amorphous Zn30In26Sn23Ga21 oxide
functional: DFT-r2SCAN
remark: a learned potential made the glass
DC dielectric constant: 13.821